Calculated properties

With r2SCAN+rVV10, we obtain for Fm-3m Cu(100) on I4/mmm SnF4(001), fit 2 (remark: this method failed a lab check: work of separation) a work of separation of 0.588 J/m².
With r2SCAN+rVV10, we obtain for tetragonal MnIr(101) on a tetragonal FeF2(101) substrate (remark: this method failed a lab check: work of separation) a work of separation of 1.84 J/m².
Calculations on zinc-blende BeTe(100) on a tetragonal Pb2ZrTiO6(110) [perovskite (100)] substrate with r2SCAN+rVV10 yield a work of separation of 1.63 J/m², a shortest distance across of 1.50 Å and an interface dipole of 1.51 eV.
Calculations on cubic SrMg(110) on a fcc Pd(111) substrate with r2SCAN+rVV10 yield a work of separation of 3.17 J/m², a shortest distance across of 2.51 Å and a contact potential of -2.40 eV.
With r2SCAN+rVV10, we obtain for orthorhombic BeSiN2(010) on an orthorhombic AlTaO4(010) substrate a work of separation of 2.98 J/m², a shortest distance across of 1.72 Å and an interface dipole of 1.34 eV.
With r2SCAN+rVV10, we obtain for P3121 Te(10-10) on P-4m2 AlInP2(001) [zincblende (100)] a work of separation of 0.806 J/m², a shortest distance across of 2.51 Å and an interface dipole of 0.639 eV.
With r2SCAN+rVV10, we obtain for fcc Pt(100) on a β-W(100) substrate, fit 2 a work of separation of 6.09 J/m², a shortest distance across of 2.43 Å and a contact potential of 1.39 eV.
With r2SCAN+rVV10, we obtain for hexagonal NiSb(10-11) on a rock-salt PaAs(100) substrate a work of separation of 2.18 J/m², a shortest distance across of 2.47 Å and a contact potential of 1.22 eV.
With r2SCAN+rVV10, we obtain for Fm-3m Co(111) on P-3m1 Ac2O3(0001) (remark: this method failed a lab check: work of separation) a work of separation of 1.51 J/m².
With r2SCAN+rVV10, we obtain for P63/mmc Ti(10-10) on C2/m AlNbO4(20-1) (remark: this method failed a lab check: work of separation) a work of separation of 2.93 J/m².
With r2SCAN+rVV10, we obtain for P63/mmc BN(0001) on P63mc CdS(11-20) a work of separation of 0.249 J/m², a shortest distance across of 3.25 Å and an interface dipole of -0.230 eV.
With r2SCAN+rVV10, we obtain for hexagonal MoSe2(0001) on a tetragonal AlInP2(112) [zincblende (110)] substrate a work of separation of 0.27 J/m², a shortest distance across of 3.42 Å and an interface dipole of -0.07 eV.
Calculations on cubic Rb2Te(110) on an orthorhombic AgCuS(110) substrate, fit 2 with r2SCAN+rVV10 yield a work of separation of 0.658 J/m², a shortest distance across of 2.56 Å and an interface dipole of -1.45 eV.
Calculations on I4/mcm Ir3Si(001) on Fm-3m Th(100) with r2SCAN+rVV10 yield a work of separation of 5.05 J/m², a shortest distance across of 2.78 Å and a contact potential of 1.90 eV.
With r2SCAN+rVV10, we obtain for the TiAl(101)–Ta-terminated Ta2AlC(0001) interface (remark: this method failed its lab check) a work of separation of 4.63 J/m², a work of adhesion (at most twice the metal's surface energy) of 4.09 J/m² and a contact angle of 0 degrees.
With r2SCAN+rVV10, we obtain for tetragonal TiAl(101) on a cubic K2O(111) substrate (remark: this method failed a lab check: work of separation) a work of separation of 0.42 J/m².
With r2SCAN+rVV10, we obtain for zircon-type TbPO4(100) on a rhombohedral InSe(0001) substrate a work of separation of 0.297 J/m², a shortest distance across of 3.06 Å and an interface dipole of -0.0177 eV.
With r2SCAN+rVV10, we obtain for R-3m RbTbSe2(0001) on R-3m Bi2Te2S(0001) a work of separation of 0.261 J/m², a shortest distance across of 3.87 Å and an interface dipole of -2.19 eV.
Calculations on P63/mmc Zr(10-10) on I4/mmm CaO2(001) with r2SCAN+rVV10 (remark: this method failed a lab check: work of separation) yield a work of separation of 11.8 J/m².
With r2SCAN+rVV10, we obtain for tetragonal Ni3P(101) on a tetragonal Ba2TiSi2O8(100) substrate (remark: this method failed a lab check: work of separation) a work of separation of 0.95 J/m².
With r2SCAN+rVV10, we obtain for orthorhombic FeAl3Si2(001) on a cubic KMgF3(100) substrate (remark: this method failed a lab check: work of separation) a work of separation of 0.624 J/m².
Calculations on trigonal HfS2(0001) on a rhombohedral Sr2NBr(10-14) substrate with r2SCAN+rVV10 yield a work of separation of 0.543 J/m², a shortest distance across of 2.99 Å and an interface dipole of 2.05 eV.
Calculations on the Cr(110)–Sr-terminated SrZrO3(010) interface with r2SCAN+rVV10 (remark: this method failed a lab check: a work of adhesion's change between two substrates) yield a work of separation of 1.13 J/m², a work of adhesion (at most twice the metal's surface energy) of 1.13 J/m² and a contact angle of 130 degrees.
With r2SCAN+rVV10, we obtain for Pnma Ni2Si(001) on Pca21 HfO2(110) (remark: this method failed a lab check: work of separation) a work of separation of 2.43 J/m².